Simulation summary

Formula & Space group & System & Functional & Remark & Result & experiment \\
\hline
KTlSiTe2Se & C2/m & - & r2SCAN+rVV10 & - & average partial charge on potassium by Bader partitioning 0.83 e; average partial charge on thallium by Bader partitioning 0.50 e; average partial charge on silicon by Bader partitioning 1.30 e; average partial charge on tellurium by Bader partitioning -0.73 e; average partial charge on selenium by Bader partitioning -1.18 e & - \\
Sc3MgNi & P2_1/m & - & r2SCAN & - & Sc 3d orbital occupancy per atom 1.9; Sc 3d-band center vs. EF (occupied states) -1.32 eV; Ni 3d orbital occupancy per atom 8.8; Ni 3d-band center vs. EF (occupied states) -2.36 eV & - \\
La4Ge2Sb & I-42d & - & r2SCAN & - & Weiss temperature 35 K & - \\
CsKTcF6 & P-31c & - & r2SCAN & - & local magnetic moment on Tc 1.74 Bohr magnetons; local magnetic moment on F 0.07 Bohr magnetons & - \\
(10-10) Zr3Co2PdAl3 surface & P-62m & t_film = 12.0 Å & LDA & doubtful: it includes the strain energy of another functional's geometry & γ_surf 2.36 J/m² & - \\
GeO2 & Ama2 & at 600 K & r2SCAN & - & percentage ratio of third-order to harmonic forces under classical thermal sampling 21 & - \\
SrCaSn2O6 & P4/mmm & - & PBEsol+D3 & doubtful & hole effective mass (harmonic mean over directions) 0.991 m_0 & - \\
Ba2AgAu4Zn3 & P-4m2 & - & r2SCAN & - & reflectivity for light of wavelength 450 nm 69 %; reflectivity for light of wavelength 550 nm 64 %; reflectivity for light of wavelength 633 nm 62 %; reflectivity for light of wavelength 650 nm 61 % & - \\
L12 PuPt3 & - & - & HSE06 & - & theoretical Eg 0.00 eV & band gap = 0 eV (AuCu3 type, metallic, no gap) \\
Zn2GeSiN4 & P21 & - & r2SCAN & - & upper bound on the polarization switching barrier 341 meV/atom; upper limit on the intrinsic ferroelectric switching field Esw 61.0 MV/cm; energy of the nonpolar reference structure relative to the polar phase 341 meV/atom & - \\
DyPdSb & P6_3mc & hole carriers & HSE06 & - & S at carrier concentration 1e+18 cm⁻³ and T = 600 K -5 μV K⁻¹; S at carrier concentration 1e+19 cm⁻³ and T = 600 K -2 μV K⁻¹; S at carrier concentration 1e+20 cm⁻³ and T = 600 K 21 μV K⁻¹ & - \\
Zr2Ir & I4/mcm & (211) surface, ending in Ir over Zr & r2SCAN & - & workfunction 3.94 eV & - \\